Compound; Space group; System; Theory; Remark; Result
MoPd3; I4/mmm; -; HSE06; -; "elastic constant C13 182.0 GPa; elastic constant C33 325.4 GPa; elastic constant C44 129.5 GPa; Poisson's ratio (Hill average) 0.320; longitudinal speed of sound in a polycrystal 5.554 km/s; transverse speed of sound in a polycrystal 2.859 km/s"
In4LaPd; Cmcm; -; r2SCAN; -; net moment 0.00 μB/atom
UNi2In; Fm-3m; +2.4% biaxial strain in the (001) plane; SevenNet-l3i5 (machine-learned potential); without LO-TO splitting; top optical phonon 159 cm-1
RbCu4P2; R-3m; -; r2SCAN; -; energy of formation -0.25 eV/atom